First-principles data

| crystal | symmetry | theory | result |
|---|---|---|---|
| Ni3Ti-type HfPd₃ | - | HSE06 + spin-orbit coupling | ni(300 K) 1.3e+21 cm^-3; ni(600 K) 1.3e+21 cm^-3; ni(900 K) 1.4e+21 cm^-3 |
| BaLaAgTeS₂ | Cmcm | HSE06 + spin-orbit coupling | ni(900 K) 1.4e+15 cm^-3 |